Calculated properties

| crystal | space group | functional | direction-averaged linear CTE at room temperature from PBEsol [ppm/°C] | average α_L (PBEsol, 300–1000 K) [ppm/°C] | GGA-PBEsol mean Grüneisen coefficient at room temperature | PBEsol thermal pressure coefficient at room temperature [MPa/K] |
|---|---|---|---|---|---|---|
| rhombohedral LaMg₂Ni₉ | R3̄m, No. 166 | PBEsol, quasi-harmonic to first order | 11.4 | 12.4 | 1.63 | 4.88 |